Calculated properties

We ran r²SCAN+rVV10 on PbHgIn₂I₄ (lead mercury indium iodide) (C2/m, no. 12) and found that its mh* along b is 0.21 m₀, its hole eff. mass (18° from [101̄]) is 0.88 m₀ and its effective mass of holes in the [101] direction is 2.7 m₀. We ran r²SCAN+rVV10 on CuGa₂Se₃Cl (Cm, no. 8) and found that its mh* along b is 0.32 m₀, its effective hole mass along a direction tilted 2° from the c axis is 1.7 m₀ and its hole effective mass at 2 degrees from the direction perpendicular to the bc plane is 34 m₀. When Cs₂MnP₄O₁₂ (P2₁/c, no. 14) is calculated with r²SCAN+U, the effective hole mass along a direction tilted 3° from the c axis is 18 m₀. We ran r²SCAN+rVV10 on C10H14 (P21/c) and found that its hole mass 3° off the a-axis is 1.1 m₀ and its hole effective mass at 3° from the normal to the ab plane is 14 m₀. When platinum dioxide (PtO₂) (R3̄m, no. 166) is calculated with r²SCAN+rVV10, the basal-plane hole effective mass is 4.0 m₀ and the mh* (∥ c) is 4.8 m₀. We ran r²SCAN+U on TlNiSO₄ (P2₁/m, no. 11) and found that its a-axis hole effective mass is 0.28 m₀, its mh* along b is 20 m₀ and its effective mass of holes along c* is 36 m₀. When C₂₂H₂₀F₁₂HgN₄P₂ (P1̄, no. 2) is calculated with r²SCAN+rVV10, the effective mass of holes in the [011̄] direction is 0.62 m₀ and the hole effective mass at 9 degrees from the direction perpendicular to the bc plane is 37 m₀. When LiCe₂I₆ (lithium cerium iodide) (P1̄, no. 2) is calculated with r²SCAN+rVV10, the mh* (21° from b) is 37 m₀. We ran r²SCAN+rVV10 on NaSH·H₂O (C2/m, no. 12) and found that its hole effective mass at 25° from the normal to the ab plane is 3.0 m₀, its hole eff. mass (4° from [101̄]) is 7.2 m₀ and its mh* along b is 9.7 m₀. We ran r²SCAN+rVV10 on KSbI₄ (C2/m, no. 12) and found that its hole eff. mass (22° from [101]) is 0.38 m₀, its mh* along b is 1.0 m₀ and its hole eff. mass (5° from [101̄]) is 4.9 m₀. We ran r²SCAN+rVV10 on C₈H₈CuN₁₀O₄ (P2₁/c, no. 14) and found that its mh* (∥ c) is 5.1 m₀. We ran r²SCAN on KCe2PaO6(O2) (P2/m) and found that its hole eff. mass (25° from [101]) is 5.1 m₀, its hole eff. mass (5° from [101̄]) is 14 m₀ and its mh* along b is 20 m₀.